First-principles data

Al5N4As (I-4m2) by GGA-PBEsol -> cell volume V (20 atoms) 246.0 Å³, volume per atom 12.30 Å³
tetragonal CoCuBi₄O₈ (P4cc) by r2SCAN+U -> cell volume V 429.5 Å³, number of formula units Z 2
rhombohedral ThLa₄N₄ (R-3m) by r2SCAN meta-GGA -> cell volume V (hexagonal axes) 563.2 Å³, number of atoms in the cell 27
La2SbTe (R3m) by PET-MAD-S 1.6 (machine-learned potential) -> cell volume V (hexagonal axes, Z = 3) 421.2 Å³, volume per atom 35.10 Å³
orthorhombic Ga₄NiY (Cmcm) by r2SCAN meta-GGA -> cell volume V 403.4 Å³, number of atoms in the cell 24
monoclinic V₂Fe₂O₇ (C2/c) by GGA-PBEsol -> cell volume V 578.6 Å³, number of formula units Z 4, volume per atom 13.15 Å³
rhombohedral Li₂ClBr (R-3m) by r2SCAN meta-GGA -> cell volume V (hexagonal axes) 220.6 Å³, number of formula units Z 3, volume per atom 18.38 Å³
rhombohedral Hf₂PNS (R-3m) by r2SCAN+rVV10 -> cell volume V (hexagonal axes) 525.9 Å³, number of formula units Z 6
monoclinic Pb₂LiIO₆ (C2/m) by r2SCAN meta-GGA -> cell volume V 257.8 Å³, number of formula units Z 2, volume per atom 12.89 Å³
NiAs-type ScTe (P63/mmc) by r2SCAN+rVV10 -> cell volume V (4 atoms) 101.8 Å³, volume per atom 25.46 Å³
nickel by GGA-PBEsol -> cell volume V 41.62 Å³, number of atoms in the cell 4, volume per atom 10.41 Å³
monoclinic C₁₅H₁₈O₇ (P2₁) by r2SCAN+rVV10 -> cell volume V 710.4 Å³, number of formula units Z 2
trigonal OsTlRbF₆ (P312) by r2SCAN meta-GGA -> cell volume V 186.3 Å³, number of formula units Z 1
Ca2Pd6Ge3 (P-62m) by PET-OMAD-S (machine-learned potential) -> cell volume V 197.0 Å³, number of atoms in the cell 11, volume per atom 17.91 Å³
BaPt5Ga3 (Cmcm) by r2SCAN meta-GGA -> cell volume V 681.1 Å³, number of atoms in the cell 36, volume per atom 18.92 Å³
cubic Cu₃LaO₄ (Pm-3n) by SevenNet-0 (machine-learned potential) -> cell volume V (Z = 2) 193.7 Å³, volume per atom 12.10 Å³
MgCuSn (P4/nmm) by r2SCAN meta-GGA -> cell volume V 115.9 Å³, number of formula units Z 2
KNaIn2Po4 (P4/mcc) by r2SCAN+rVV10 -> cell volume V 550.6 Å³, number of atoms in the cell 16
rhombohedral ZrCdBi₂O₆ (R3) by HSE06 hybrid DFT -> cell volume V (hexagonal axes, 30 atoms) 452.1 Å³, volume per atom 15.07 Å³
orthorhombic CuPt (Pmmn) by EAM (force field) -> cell volume V 51.57 Å³, number of formula units Z 2
rhombohedral Mg₂YSbO₆ (R3) by r2SCAN meta-GGA -> cell volume V (hexagonal axes) 350.4 Å³, number of atoms in the cell 30
rhombohedral lead hafnium oxide (R3m) by MACE-MPA-0 (machine-learned potential) -> cell volume V (hexagonal axes, Z = 3) 220.0 Å³
rhombohedral Al₂ZnP₂I₂ (R3m) by DFT-LDA -> cell volume V (hexagonal axes, Z = 6) 1069 Å³
fcc yttrium(II) hydride by r2SCAN+rVV10 -> cell volume V (Z = 4) 139.7 Å³
K2BaCdBiSb (I212121) by r2SCAN meta-GGA -> cell volume V (24 atoms) 972.7 Å³
2H-tungsten sulfide selenide by r2SCAN meta-GGA -> cell volume V (Z = 2) 121.7 Å³
triclinic Au₂AsPSe₈ (P1) by r2SCAN+rVV10+SOC -> cell volume V (12 atoms) 346.5 Å³
monoclinic Np₂TlRb₃S₆ (C2/m) by r2SCAN+rVV10 -> cell volume V (Z = 2) 695.8 Å³
α-stannous oxide (P4/nmm) by vdW-DF2 -> cell volume V 86.44 Å³, number of atoms in the cell 4
trigonal AlNi₂Ag (P3m1) by EAM (force field) -> cell volume V 56.70 Å³, number of formula units Z 1
tetragonal SnGaKS₄ (I-4) by SCAN -> cell volume V (Z = 2) 394.1 Å³, volume per atom 28.15 Å³
tetragonal BSi₂P (I-42d) by r2SCAN+D3(BJ) -> cell volume V 240.9 Å³, number of atoms in the cell 16